DFT results

Ti6NiGa2 in P-62m was studied in r²SCAN, where its conventional cell volume (9 atoms) equals 143.8 Å³.